Crystal	Space group	Functional	Result
ScCu3AuSn	R3m	GGA-PBEsol	conventional cell volume (hexagonal axes) 281.3 Å³; number of atoms in the cell 18
potassium hexafluoroarsenate	R-3, #148	r²SCAN	unit cell volume (hexagonal axes) 331.2 Å³; number of atoms in the cell 24
Pt2Cu3	I4/mmm, #139	optB88-vdW	unit cell volume (Z = 2) 135.1 Å³
B6Bi	Pm-3m, #221	r²SCAN	volume of the conventional unit cell 74.76 Å³; number of formula units Z 1
InCuPbS3	Ama2, #40	PET-OMat-S (machine-learned potential)	cell volume V 513.2 Å³; number of formula units Z 4
Ba2Ca13Pt6In3	C2/m, #12	r²SCAN	unit cell volume 2789 Å³; number of atoms in the cell 96
WMoC2	Pmm2, #25	MACE-MPA-0 (machine-learned potential)	volume of the unit cell 41.12 Å³; number of atoms in the cell 4
ZrTiTe6	Pm, #6	rVV10	volume of the conventional unit cell 236.0 Å³; number of formula units Z 1